Calculated properties

Calculations on InGa3Se4 (space group No. 186) with r²SCAN+rVV10 and r²SCAN (remark: signs depend on the cell's orientation) yield a piezoelectric strain coefficient (d15) of 0.4 pC/N, a piezoelectric strain coefficient (d31) of -0.3 pC/N and a piezoelectric strain coefficient (d33) of -0.9 pC/N.
Calculations on FeZr2S4 (space group No. 8) with r²SCAN and PBEsol+U (remark: signs depend on the cell's orientation) yield a piezoelectric strain coefficient (d31) of -5.9 pC/N, a piezoelectric strain coefficient (d32) of 1.4 pC/N, a piezoelectric strain coefficient (d33) of 7.1 pC/N and a piezoelectric strain coefficient (d35) of -1.3 pC/N.
With r²SCAN+U and HSE06, we obtain for BaLaNiNbO6 (space group No. 1) (remark: signs depend on the cell's orientation) a piezoelectric strain coefficient (d31) of -0.5 pC/N, a piezoelectric strain coefficient (d32) of -1.1 pC/N, a piezoelectric strain coefficient (d33) of 1.6 pC/N, a piezoelectric strain coefficient (d34) of 2.0 pC/N, a piezoelectric strain coefficient (d35) of -2.5 pC/N and a piezoelectric strain coefficient (d36) of 1.7 pC/N.
Calculations on GaS (space group R3m) with r²SCAN+rVV10 and r²SCAN (remark: signs depend on the cell's orientation) yield a piezoelectric strain coefficient (d15) of 1.8 pC/N, a piezoelectric strain coefficient (d22) of -1.6 pC/N, a piezoelectric strain coefficient (d31) of 0.0 pC/N and a piezoelectric strain coefficient (d33) of 0.4 pC/N.
Calculations on Tl2CdSnTe4 (space group No. 121) with r²SCAN+rVV10 and r²SCAN (remark: signs depend on the cell's orientation) yield a piezoelectric strain coefficient (d14) of 11.0 pC/N and a piezoelectric strain coefficient (d36) of 14.6 pC/N.
Calculations on CuGaCl4 (space group No. 112) with r²SCAN (remark: signs depend on the cell's orientation) yield a piezoelectric strain coefficient (d14) of 6.7 pC/N and a piezoelectric strain coefficient (d36) of 14.7 pC/N.
Calculations on CoAl2Cr3S8 (space group No. 160) with r²SCAN and HSE06 (remark: signs depend on the cell's orientation) yield a piezoelectric strain coefficient (d15) of 7.5 pC/N, a piezoelectric strain coefficient (d22) of 0.4 pC/N, a piezoelectric strain coefficient (d31) of -0.1 pC/N and a piezoelectric strain coefficient (d33) of -1.0 pC/N.
With r²SCAN+rVV10 and r²SCAN, we obtain for cuprous aluminum tetrachloride (CuAlCl4) (space group No. 33) (remark: signs depend on the cell's orientation) a piezoelectric strain coefficient (d15) of -10.9 pC/N, a piezoelectric strain coefficient (d24) of -7.7 pC/N, a piezoelectric strain coefficient (d31) of -1.2 pC/N, a piezoelectric strain coefficient (d32) of -7.4 pC/N and a piezoelectric strain coefficient (d33) of 6.4 pC/N.
With r²SCAN, we obtain for BaZn2Ti2O7 (space group No. 44) (remark: signs depend on the cell's orientation) a piezoelectric strain coefficient (d15) of 17.3 pC/N, a piezoelectric strain coefficient (d24) of 12.8 pC/N, a piezoelectric strain coefficient (d31) of 1.4 pC/N, a piezoelectric strain coefficient (d32) of -23.3 pC/N and a piezoelectric strain coefficient (d33) of 40.7 pC/N.
Calculations on RBBF (RbBe2(BO3)F2) (space group No. 155) with r²SCAN (remark: signs depend on the cell's orientation) yield a piezoelectric strain coefficient (d11) of 0.2 pC/N and a piezoelectric strain coefficient (d14) of -1.3 pC/N.